Simulation summary

Crystal, Space group, Method, Result
Ca2AgWO6, P1, r2SCAN meta-GGA, average on-site plus induced spin moment μs per Ag 1 μB
SrLa3Mn4O12, Im-3m, r2SCAN meta-GGA, average on-site plus induced spin moment μs per Mn 3.73 μB
Sr2NbMoO6, C2/m, r2SCAN meta-GGA, average on-site plus induced spin moment μs per Mo 2.79 μB
MnGa2I2Cl6, C2/m, r2SCAN+U+rVV10, average on-site plus induced spin moment μs per Mn 5 μB